Within DFT-PBEsol, rhombohedral Al4RhNi2 in R-3m is found to have a unit cell volume (hexagonal axes, 21 atoms) of 281.7 Å³.
Within DFT-r2SCAN, orthorhombic Pb3SnSTe3 in Pmm2 is found to have a unit cell volume of 265.0 Å³ and a number of atoms in the cell of 8.
Within DFT-r2SCAN, GdSc15O24 in R-3 is found to have a unit cell volume (hexagonal axes) of 1453 Å³ and a number of formula units Z of 3.
Within DFT-PBEsol, tetragonal InTe in I4/mcm is found to have a unit cell volume of 488.1 Å³ and a number of atoms in the cell of 16.
orthorhombic SnGeS3Se in Ima2 was studied in DFT-PBEsol, where its unit cell volume equals 528.9 Å³ and its number of formula units Z equals 4.
Within DFT-r2SCAN, tetragonal SrTe3O8 in P42/m is found to have a unit cell volume (24 atoms) of 319.9 Å³ and a volume per atom of 13.33 Å³.
Within DFT-r2SCAN, orthorhombic In2ScS4 in Imma is found to have a unit cell volume of 653.5 Å³ and a number of atoms in the cell of 28.
Within r2SCAN+rVV10, rhombohedral TiCe3K3S8 in R-3m is found to have a unit cell volume (hexagonal axes, 45 atoms) of 1258 Å³.